Crystal & Space group & Functional & Result \\
\hline
CuLaSn$_{2}$ & P4/nmm & r²SCAN & unit cell volume 203.4 Å³; number of formula units Z 2; volume per atom 25.43 Å³ \\
Al$_{4}$GeHfO$_{10}$ & Amm2 & r²SCAN & unit cell volume (32 atoms) 334.2 Å³ \\
As$_{4}$Ga$_{5}$S$_{5}$SbZn$_{5}$ & Pmm2 & r²SCAN & unit cell volume (20 atoms) 434.8 Å³; volume per atom 21.74 Å³ \\
In2Ga3P3As2 & R3m & HSE03 & unit cell volume (hexagonal axes) 708.0 Å³; number of formula units Z 3 \\